{"formula": "amorphous Si3N4", "case": "Hf on Si's site, mean over sites", "xc": "HSE", "remark": "this method missed its lab check in oxides; a learned potential made the glass; only 3 of 6 sites gave a value", "+1 → 0 charge transition level above the valence band top, atoms fixed in the relaxed structure of charge state +1 [eV]": 1.09, "E_CBM − ε_vert(+1→0) [eV]": 3.15}
{"formula": "a-AlN (atomic ratio Al:N = 50:50)", "case": "point defect C_N, site average", "xc": "HSE", "remark": "this method missed its lab check in oxides; a learned potential made the glass", "+2 → +1 charge transition level above the valence band top, atoms fixed in the relaxed structure of charge state +2 [eV]": 1.77, "E_CBM − ε_vert(+2→+1) [eV]": 1.76, "0 → -1 charge transition level above the valence band top, atoms fixed in the relaxed structure of charge state 0 [eV]": 2.44, "E_CBM − ε_vert(0→-1) [eV]": 1.07, "-1 → 0 charge transition level above the valence band top, atoms fixed in the relaxed structure of charge state -1 [eV]": 0.57, "E_CBM − ε_vert(-1→0) [eV]": 2.97}
{"formula": "a-LaO (atomic ratio La:O = 40:60)", "case": "point defect Ti_i, site average", "xc": "HSE", "remark": "this method missed its lab check; a learned potential made the glass", "+3 → +4 charge transition level above the valence band top, atoms fixed in the relaxed structure of charge state +3 [eV]": 1.85, "E_CBM − ε_vert(+3→+4) [eV]": 2.92, "+1 → +2 charge transition level above the valence band top, atoms fixed in the relaxed structure of charge state +1 [eV]": 3.08, "E_CBM − ε_vert(+1→+2) [eV]": 1.70}
{"formula": "a-ZrO (atomic ratio Zr:O = 33.3:66.7)", "case": "point defect P_O, site average", "xc": "HSE", "remark": "this method missed its lab check; a learned potential made the glass", "0 → +1 charge transition level above the valence band top, atoms fixed in the relaxed structure of charge state 0 [eV]": 2.04, "E_CBM − ε_vert(0→+1) [eV]": 3.17, "0 → -1 charge transition level above the valence band top, atoms fixed in the relaxed structure of charge state 0 [eV]": 4.28, "E_CBM − ε_vert(0→-1) [eV]": 0.93, "-1 → 0 charge transition level above the valence band top, atoms fixed in the relaxed structure of charge state -1 [eV]": 1.74, "E_CBM − ε_vert(-1→0) [eV]": 3.47}